DFT results

Task: estimate the G₀W₀@r2SCAN result for orthorhombic La2CuO4 (start: r²SCAN).
Answer: minimum direct quasiparticle gap within a single spin channel (G_0W_0, r²SCAN starting point) 2.00 eV, CBM spin splitting (G0W0, r²SCAN starting point) 0.00 eV and VBM spin splitting from G0W0 with an r2SCAN starting point 0.00 eV